Computed values

Formula & Space group & Method & Remark & Result \\
\hline
AgC4N3 & Ima2 & r2SCAN+D3(BJ) & - & cell volume 476.0 Å³; number of atoms in the cell 32 \\
C6H9TlF3NO & #14 & optPBE-vdW & - & unit cell volume 859.7 Å³; number of formula units Z 4 \\
CoPt2Cu2Al & #42 & GGA-PBEsol & - & unit cell volume 320.3 Å³; number of formula units Z 4; volume per atom 13.34 Å³ \\
HfP (hafnium monophosphide) & #225 & r²SCAN & - & volume of the unit cell (8 atoms) 142.7 Å³ \\
La4CuCd3 & #123 & r²SCAN & - & cell volume (Z = 1) 229.1 Å³; volume per atom 28.64 Å³ \\
MnRu2RhGa2 & C2/m & HSE & not the ground state & cell volume (Z = 4) 325.9 Å³ \\
SnSiGe & #8 & GFN1-xTB (tight binding) & - & unit cell volume (Z = 4) 309.3 Å³ \\
TiCl2 (titanium(II) chloride) & #225 & GGA-PBE & - & cell volume (12 atoms) 244.6 Å³ \\
MgInGaO4 & #160 & r²SCAN & - & unit-cell volume (hexagonal axes) 243.8 Å³; number of atoms in the cell 21 \\
AgPd2Te3Se3 & R3 & LDA & - & volume of the unit cell (hexagonal axes, Z = 3) 575.9 Å³; volume per atom 21.33 Å³ \\
kagome Fe3Sn2 & #166 & B3LYP & - & volume of the conventional unit cell (hexagonal axes, 30 atoms) 543.6 Å³ \\
Y2NiF8 & #12 & PET-OMat-S (machine-learned potential) & - & unit cell volume (22 atoms) 295.7 Å³ \\
La3RuGa & Fmmm & PET-OMat-S (machine-learned potential) & - & cell volume V 1071 Å³; number of atoms in the cell 40 \\
Ru2VO6 & #113 & r²SCAN & - & cell volume 182.2 Å³; number of atoms in the cell 18; volume per atom 10.12 Å³ \\
marcasite ruthenium diphosphide & - & MACE-MPA-0 (machine-learned potential) & - & volume of the conventional unit cell (6 atoms) 88.36 Å³; volume per atom 14.73 Å³ \\
SrCrPu2N4 & #63 & r²SCAN & - & cell volume V (32 atoms) 489.0 Å³; volume per atom 15.28 Å³ \\
NiIn2 & #140 & r²SCAN & - & unit cell volume 222.2 Å³; number of formula units Z 4 \\
gamma-Mg17Al12 & - & r²SCAN & - & unit cell volume 1139 Å³; number of formula units Z 2 \\
InAl3As4 & #156 & rev-vdW-DF2 & - & unit cell volume 197.0 Å³; number of formula units Z 1 \\
HfTi7N8 & P2/m & GGA-PBEsol & - & unit-cell volume 153.4 Å³; number of formula units Z 1 \\
Pd3Sb & Pm-3m & r²SCAN & - & unit-cell volume 65.23 Å³; number of formula units Z 1 \\
ordered InAs0.8P0.2 & #82 & r2SCAN+rVV10 & - & cell volume (20 atoms) 551.2 Å³; volume per atom 27.56 Å³ \\
V2RhC & #160 & r²SCAN & - & volume of the conventional unit cell (hexagonal axes, Z = 3) 136.4 Å³ \\
Ga3P2Bi & I-4m2 & PET-OMAD-S (machine-learned potential) & - & unit cell volume (12 atoms) 281.1 Å³ \\